DFT results

## orthorhombic chromium monoboride
r²SCAN results
spin moment of Cr: 0.59 μB